Calculated properties

With vdW-DF2, we obtain for Ca$_{3}$MgB$_{16}$ [Pm] an energy of mixing ΔE$_{mix}$ (reference states: MgB$_{4}$ and CaB$_{4}$, both in space group Pnma) of 15.01 meV atom⁻¹.